Cu₂HfZn₂ (Pmmn, no. 59) / r²SCAN / ε2 at 0.5 eV excluding the intraband (Drude) term: 88 / ε2 at 0.75 eV excluding the intraband (Drude) term: 44 / ε2 at 1 eV excluding the intraband (Drude) term: 30 / ε2 at 1.25 eV excluding the intraband (Drude) term: 24 / ε2 at 1.5 eV excluding the intraband (Drude) term: 22 / ε2 at 2 eV excluding the intraband (Drude) term: 11
MnRhS₄ (P2₁/c, no. 14) / r²SCAN / ε2 at 0.5 eV excluding the intraband (Drude) term: 0.51 / ε2 at 0.75 eV excluding the intraband (Drude) term: 2.0 / ε2 at 1 eV excluding the intraband (Drude) term: 10 / ε2 at 1.25 eV excluding the intraband (Drude) term: 19 / ε2 at 1.5 eV excluding the intraband (Drude) term: 25 / ε2 at 2 eV excluding the intraband (Drude) term: 19
AlCaGaIr (C2/m, no. 12) / r²SCAN / ε2 at 0.5 eV excluding the intraband (Drude) term: 56 / ε2 at 0.75 eV excluding the intraband (Drude) term: 32 / ε2 at 1 eV excluding the intraband (Drude) term: 26 / ε2 at 1.25 eV excluding the intraband (Drude) term: 23 / ε2 at 1.5 eV excluding the intraband (Drude) term: 20 / ε2 at 2 eV excluding the intraband (Drude) term: 10
AuBa₂Ga₃ (Fmmm, no. 69) / r²SCAN / ε2 at 3 eV excluding the intraband (Drude) term: 8.3 / ε2 at 5 eV excluding the intraband (Drude) term: 6.3
ordered Zr₀.₅Ti₀.₅Sb (P2₁, no. 4) / r²SCAN / ε2 at 3 eV excluding the intraband (Drude) term: 16 / ε2 at 5 eV excluding the intraband (Drude) term: 14
ordered Sr₂Mg₀.₅Zn₀.₅ (P4/mmm, no. 123) / r²SCAN / ε2 at 0.5 eV excluding the intraband (Drude) term: 55 / ε2 at 0.75 eV excluding the intraband (Drude) term: 29 / ε2 at 1 eV excluding the intraband (Drude) term: 17 / ε2 at 1.25 eV excluding the intraband (Drude) term: 16 / ε2 at 1.5 eV excluding the intraband (Drude) term: 14 / ε2 at 2 eV excluding the intraband (Drude) term: 5.3
cubic antiperovskite OSnSr₃ / r2SCAN+rVV10 / ε2 at 3 eV excluding the intraband (Drude) term: 11 / ε2 at 5 eV excluding the intraband (Drude) term: 5.8
Pd₇Si₂Sr₃ (R3̄m, no. 166) / r²SCAN / ε2 at 0.5 eV excluding the intraband (Drude) term: 69 / ε2 at 0.75 eV excluding the intraband (Drude) term: 43 / ε2 at 1 eV excluding the intraband (Drude) term: 33 / ε2 at 1.25 eV excluding the intraband (Drude) term: 20 / ε2 at 1.5 eV excluding the intraband (Drude) term: 16 / ε2 at 2 eV excluding the intraband (Drude) term: 15